At the DFT-r2SCAN level, monoclinic MgAl$_6$O$_{10}$ in Cm, No. 8 shows a distance to the convex hull of 65 meV per atom, a cohesive energy per atom of 6.26 eV atom⁻¹ and a density of 3.61 g cm⁻³. At the r2SCAN+rVV10 level, Cs3Tm3PuS8 in R-3m (remark: 4f levels left out) shows a distance to the convex hull of 5 meV per atom, a density of 5.28 g cm⁻³ and a total magnetic moment μ$_{tot}$ excluding 4f electrons of 4 μB per formula unit.